DFT results

## Al2CTe in I-42d, temperature: 600 K
r2SCAN results
frequency below which heat is carried (50%): 65 cm-1
frequency below which heat is carried (90%): 216 cm-1

## In3TlNa4O8 in R-3m, temperature: 600 K
r2SCAN results
frequency below which heat is carried (50%): 59 cm-1
frequency below which heat is carried (90%): 188 cm-1

## GaCa3N3 in P63/m, temperature: 300 K
r2SCAN results
frequency below which heat is carried (50%): 66 cm-1
frequency below which heat is carried (90%): 180 cm-1

## BiMgSr2Sb in Cmc21, temperature: 300 K
r2SCAN+rVV10 results
frequency below which heat is carried (50%): 32 cm-1
frequency below which heat is carried (90%): 81 cm-1